compound & space group & functional & remark & result \\
\hline
Nb3Ni3Si2B & P-62m & r²SCAN & - & net magnetic moment per formula unit 0.00 μB \\
orthorhombic SnBiGeO$_5$ & No. 34 & r²SCAN+rVV10 & - & total spin moment 0.00 μB/formula unit \\
ZnCN2 & I-42d & r²SCAN & - & magnetic moment per formula unit 0.00 μB \\
NaHgF3 & Pnma & r²SCAN & - & total spin moment 0.00 μB per formula unit \\
trigonal Ga$_2$Fe$_2$S$_5$ & No. 164 & v2-sregTM & not the ground state & total magnetic moment per formula unit 7.87 μB \\
orthorhombic PdPtFe$_2$ & No. 47 & N12 & another spin order may be lower & total spin moment per formula unit 6.30 μB \\
clinohedrite (CaZnSiO$_4$·H$_2$O) & - & r²SCAN+rVV10 & - & net magnetic moment 0.00 μB/formula unit \\
rhombohedral Fe$_7$Y$_3$Si$_2$ & No. 166 & r²SCAN & - & magnetic moment 0.00 μB per formula unit \\